At the PBE level, Fe3CoNi2 intermetallic (Pmmm, no. 47) shows a volume of the unit cell (Z = 1) of 67.98 Å³ and a volume per atom of 11.33 Å³.